Calculated properties

[r²SCAN+rVV10] bilayer with WS2 on top of ZrSe3: binding energy Eb = 17.14 meV Å⁻², interlayer spacing = 3.465 Å, interfacial dipole shift = 0.071 eV